{"compound": "half-Heusler HfNiSn", "space_group": "F-43m", "method": "AMSET without the carriers' screening of phonons (r2SCAN's bands fitted to HSE06's, with spin-orbit coupling)", "polar optical phonon (POP) fraction of intrinsic electron scattering at 600 K [%]": 98, "thermoelectric power factor (PF) anisotropy ratio, best/worst axis, with electron doping optimised for the best axis (AMSET, T = 600 K)": 1.0, "n-type PF_max at 600 K (AMSET, best axis) [μW/(cm K²)]": 86.9, "AMSET n-type conductivity at 600 K for n = 10¹⁹ cm⁻³ [S/cm]": 179, "AMSET carrier mobility at an n-type doping level of 10¹⁹ cm⁻³ and T = 600 K [cm2/V·s]": 108}